DFT results

r2SCAN+U shifted to the HSE06 gap gives triclinic Bi4MnFe3O12 in No. 1 a computed offset of the absorption onset above the band gap of 0.18 eV, a threshold energy for direct absorption of 10 per micrometer of 3.54 eV, a direct optical absorption coefficient α at λ = 589 nm of 0.00 per μm and a theoretical maximum power conversion efficiency of a 0.5 μm thick solar cell from direct absorption of 5.1 %.